DFT results

Sc₂Pt₄Zn₃ [C2/m] by PBEsol -> cell volume 274.3 Å³, number of atoms in the cell 18